TiZr2Sc3N6 (space group C2/m, monoclinic) by DFT-r2SCAN -> C11 471 GPa, C12 115 GPa, C13 122 GPa, C22 480 GPa, C23 127 GPa, C33 471 GPa